PdPt5Ag2 (Immm, orthorhombic), +1.6% uniaxial strain along [001], other dimensions held by LDA -> calculated electronic band gap 0.0 eV
LaMnAl11O19 (P6_3mc, hexagonal) by r2SCAN+U -> mean Bader charge on lanthanum atoms 2.20 e, mean Bader charge on manganese atoms 1.49 e, mean Bader charge on aluminum atoms 2.58 e, mean Bader charge on oxygen atoms -1.69 e